Computed values

DFT-r2SCAN gives Cu2SnS4 (P-3m1) a formation energy from the elements of -0.4 eV per atom.

DFT-PBE gives Pr2CdZn2 (Immm) a mass per unit volume of 6.96 g/cm3 and a D(EF) of 1.34 per eV per atom.

r²SCAN+rVV10 gives Cu2CdSiTe4 (Pmm2) a net spin moment of 0.0 μB/atom.

HSE06@PBE predicts that GaIn2BN4 (Pm) has a computed smallest valence-to-conduction band gap at the same k-point of 1.383 eV.